| Compound | Space group | Theory | Result |
|---|---|---|---|
| Be4TeSe3 | Amm2, #38 | r²SCAN+D3(BJ) | unit cell volume 304.6 Å³; number of formula units Z 2 |
| PbSnS4 | I-4, #82 | PET-OMAD-S (machine-learned potential) | unit cell volume (12 atoms) 330.3 Å³; volume per atom 27.53 Å³ |
| NiAs2O6 | P-31m, #162 | RPBE | unit cell volume (9 atoms) 95.62 Å³ |
| Pb5S3Se2 | C2/m, #12 | DFT (r2SCAN) | unit cell volume 555.2 Å³; number of atoms in the cell 20; volume per atom 27.76 Å³ |